Computed values

Within r2SCAN, the (101) face of ordered Ta$_{0.1}$Nb$_{0.9}$ (P4/mmm, #123) (9.6 Å thick film) is found to have a vacuum work function of 3.54 eV. The (100) face of Ti$_{2}$RuB$_{2}$ (P4/mbm, #127) (5.8 Å thick film) was studied in r²SCAN+rVV10, where its vacuum work function equals 3.91 eV. Within r2SCAN, the (11$\bar{2}$2) face of V$_{3}$C (P6$_{3}$22, #182) is found to have a vacuum work function of 4.14 eV. Within r2SCAN, the (10$\bar{1}$1) face of Zr$_{5}$CoSb$_{3}$ (P6$_{3}$/mcm, #193) (Zr$_{2}$Co termination above Sb) is found to have a vacuum work function of 3.62 eV. The (111) face of fcc Co was studied in r2SCAN, where its vacuum work function equals 5.10 eV. Experimentally, Co (fcc, Fm-3m) has a work function of 5 eV. Within v2-sregTM, the (110) face of IrRh (Pmmn, #59) (8.8 Å thick film) is found to have a vacuum work function of 5.38 eV. Within PBEsol, the (001) face of Au$_{3}$Sn$_{2}$Ge$_{2}$ (C2/m, #12) (18.7 Å thick film) is found to have a vacuum work function of 4.59 eV. The (110) face of Ca$_{2}$PtPd (Fm$\bar{3}$m, #225) (9.7 Å thick film) was studied in r2SCAN, where its vacuum work function equals 3.06 eV. The (012) face of GdCoAl$_{4}$ (Pmma, #51) was studied in r2SCAN, where its vacuum work function equals 4.20 eV. The (010) surface of Tm2Al3Si2 (C2/m) (ending in Tm2Al3Si2 over Tm2Al3Si2) was studied in r2SCAN, where its vacuum work function equals 4.01 eV. The (10$\bar{1}$1) face of ordered Sr$_{0.25}$Ca$_{0.75}$Mg$_{2}$ (R3m, #160) (Ca termination above 3 Mg, Ca, Mg and Ca) was studied in r2SCAN, where its vacuum work function equals 3.20 eV. The (110) surface of FeNiAl2 (P4/mmm) (ending in FeNi over 2 Al) was studied in r2SCAN, where its vacuum work function equals 4.23 eV. Within rVV10, the (10$\bar{1}$1) face of UHg$_{2}$ (P6/mmm, #191) (9.8 Å thick film) is found to have a vacuum work function of 4.16 eV. Within r²SCAN+SOC, the (110) face of ScZrZn$_{2}$ (Fm$\bar{3}$m, #225) (4.7 Å thick film) is found to have a vacuum work function of 3.46 eV. Within r2SCAN, the (10$\bar{1}$1) face of HfTaN$_{2}$ (P6$_{3}$/mmc, #194) is found to have a vacuum work function of 3.72 eV. The (100) face of Y$_{3}$Au$_{2}$ (P4/mbm, #127) (half a plane of Y termination above Au) was studied in r2SCAN, where its vacuum work function equals 3.23 eV. A slab cut parallel to the (101) plane of NbPd (roughly 9 Å in thickness, a {111} face of the cubic parent, outermost niobium substituted with tantalum) was studied in SCAN+rVV10, where its vacuum work function equals 4.91 eV. Within r2SCAN, the (30$\bar{3}$1) face of UIr$_{3}$B$_{2}$ (P6/mmm, #191) is found to have a vacuum work function of 4.25 eV. Within r2SCAN, the (10$\bar{1}$0) face of HfPd$_{3}$Al$_{2}$ (P$\bar{3}$m1, #164) (11.5 Å thick film) is found to have a vacuum work function of 3.72 eV. The (001) face of Sc$_{2}$Ti$_{2}$N$_{3}$ (C2/m, #12) (Ti termination above N) was studied in r2SCAN, where its vacuum work function equals 3.78 eV. Within r2SCAN, the (111) face of Th$_{3}$Tl$_{5}$ (Cmcm, #63) (Th termination above Th and 3 Tl) is found to have a vacuum work function of 3.39 eV. The (001) surface of Sc3IrO (Cmcm) (ending in half a plane of O over Sc) was studied in r2SCAN, where its vacuum work function equals 3.20 eV. Within r2SCAN, cubic InPt₄Tb(1 1 0) (F4̄3m) (terminated by TbPt₂In over 2 Pt) is found to have a vacuum work function of 3.81 eV. The (110) face of V$_{2}$IrB$_{2}$ (Pnnm, #58) was studied in r2SCAN, where its vacuum work function equals 4.41 eV. Within r2SCAN, the (0001) face of SrCu$_{4}$As$_{2}$ (R$\bar{3}$m, #166) (half a plane of Sr termination above As) is found to have a vacuum work function of 2.39 eV. The (101) face of Ti$_{4}$CoBi$_{2}$ (I4/mcm, #140) (6.5 Å thick film) was studied in LDA, where its vacuum work function equals 3.93 eV. Within r2SCAN, the (10-14) surface of BaCu2Si (R-3m) (ending in Cu over BaSi) is found to have a vacuum work function of 2.77 eV. Within r2SCAN, the (013) surface of SrLa3O4Se3 (Amm2) (ending in 2 O over 2 Se) is found to have a vacuum work function of 4.51 eV. The (100) surface of CaLa2Ag3 (P4/mmm) (ending in CaLa2 over 3 Ag) was studied in r2SCAN, where its vacuum work function equals 2.97 eV. Within LDA, the (331) surface of WMo3 (Fm-3m) is found to have a vacuum work function of 4.53 eV. The (111) surface of Zr2Ni2Ag (P4/mbm) (no spin) was studied in r2SCAN, where its vacuum work function equals 3.80 eV. Within r2SCAN, the (001) face of Gd$_{3}$Co$_{2}$Ge$_{4}$ (C2/m, #12) (Gd termination above Co) is found to have a vacuum work function of 2.76 eV.